Computed values

cesium tin fluoride (CsSnF3) in R3m, #160 / r2SCAN, static, by perturbation theory / powder's static d 1.01 pm/V / static d for like polarisations in the best direction 1.52 pm/V
lithium borohydride (LiBH4) in P3m1, #156 / PBE, static, by perturbation theory / powder's static d 0.28 pm/V / largest static d for like polarisations 0.41 pm/V
Cd2SiF6 in R3m, #160 / r2SCAN, static, by perturbation theory / powder's static d 0.73 pm/V / static d for like polarisations in the best direction 1.40 pm/V
Hg2ZrF6 in R3, #146 / r2SCAN, static, by perturbation theory / powder's static d 6.14 pm/V / static d for like polarisations in the best direction 12.90 pm/V
NaZnVO4 in Pc, #7 / r2SCAN, static, by perturbation theory / powder's static d 3.36 pm/V / static d for like polarisations in the best direction 5.14 pm/V